According to r²SCAN, Ag2TeS3 (#9) (remark: signs depend on the cell's orientation) has an electrons' part of the Pockels coefficient (r33) of 1.72 pm/V, an electrons' part of the Pockels coefficient (r21) of -2.14 pm/V, an electrons' part of the Pockels coefficient (r62) of -2.19 pm/V, an electrons' part of the Pockels coefficient (r53) of -2.36 pm/V, an electrons' part of the Pockels coefficient (r31) of -2.64 pm/V and an electrons' part of the Pockels coefficient (r11) of 1.44 pm/V. At the r²SCAN level, MgZrIrAl (F-43m) (remark: signs depend on the cell's orientation) shows an electrons' part of the Pockels coefficient (r41) of 0.18 pm/V. At the r²SCAN level, the magnesium beryllium sulfide MgBeS2 (#8) (remark: signs depend on the cell's orientation) shows an electrons' part of the Pockels coefficient (r42) of 0.15 pm/V, an electrons' part of the Pockels coefficient (r23) of 0.15 pm/V, an electrons' part of the Pockels coefficient (r11) of -0.38 pm/V, an electrons' part of the Pockels coefficient (r62) of 0.13 pm/V, an electrons' part of the Pockels coefficient (r53) of 0.30 pm/V and an electrons' part of the Pockels coefficient (r33) of -0.23 pm/V. According to r²SCAN, SbO2 (Pna21) (remark: signs depend on the cell's orientation) has an electrons' part of the Pockels coefficient (r51) of -0.25 pm/V, an electrons' part of the Pockels coefficient (r23) of 0.02 pm/V, an electrons' part of the Pockels coefficient (r33) of -0.09 pm/V, an electrons' part of the Pockels coefficient (r42) of 0.02 pm/V and an electrons' part of the Pockels coefficient (r13) of -0.25 pm/V.